Within r2SCAN, orthorhombic ScYSeS₂ in Pnma is found to have a magnetic moment per formula unit of 0.00 μB.
Within r2SCAN, BaLa3GeN2 in Cmcm (remark: the magnetic order is undecided) is found to have a magnetic moment per formula unit of 1.06 μB.
orthorhombic Ba₂Y₂O₅ (barium yttrium oxide) in Pbam was studied in r2SCAN, where its magnetic moment per formula unit equals 0.00 μB.
pyrochlore V₂Lu₂O₇ was studied in HSE06, where its magnetic moment per formula unit equals 2.00 μB.